cubic FeHfInRh (#216) by r2SCAN -> net magnetization 0.00 μB/atom
monoclinic GaRuY4 (#15) by r2SCAN -> Y 4d orbital occupancy per atom 1.9, band center ε_4d − EF of occupied Y states -1.54 eV, Ru 4d orbital occupancy per atom 7.5, band center ε_4d − EF of occupied Ru states -2.11 eV, Ga 4s orbital occupancy per atom 1.2, band center ε_4s − EF of occupied Ga states -6.16 eV
monoclinic AgFeO8Se2 (#12) by r2SCAN+U -> closest Se–O contact distance 1.61 Å, closest Fe–O contact distance 1.97 Å, closest Ag–O contact distance 2.40 Å
amorphous TiO2, Al on Ti's site, mean over sites by HSE06 (remark: this method missed its lab check; a learned potential made the glass) -> vertical transition level (0 → -1) relative to the valence band maximum 2.83 eV, E_CBM − ε_vert(0→-1) 1.41 eV